First-principles data

C16H8N2 (P-1), under an applied pressure of 2 GPa | r²SCAN+D3(BJ) | first-shell H bond distance (max.) 1.081 Å | ΔV/V_0 -10.33 %